First-principles data

- rutile CoF2: BEEF-vdW, with its ensemble's spread formation energy from the elements -1.91 eV per atom [expt.: formation enthalpy -666 kJ/mol (tetragonal)]
- BaCaMg4As4 [#65]: r2SCAN formation energy from the elements -1.01 eV per atom